Simulation summary

CaTe2 (space group I4/mcm), holes by HSE06 + spin-orbit coupling => highest power factor over relaxation time (300 K) 3.2 ×10¹⁰ W/(m K² s), highest power factor over relaxation time (600 K) 9.0 ×10¹⁰ W/(m K² s), highest power factor over relaxation time (900 K) 16 ×10¹⁰ W/(m K² s)
ScHf2NbN4 (space group #10) by DFT (r2SCAN) => absorption of a small sphere in water (400 to 700 nm) 48 μm²/μm³, absorption of a small sphere in water (700 to 1350 nm) 2.3 μm²/μm³